Computed values

MoFe4 (space group Fmmm) by GGA-PBEsol (remark: doubtful: it relaxed to a cell whose proportions differ from the given one's by over 8%; another spin order may be lower) -> net moment 8.47 μB/formula unit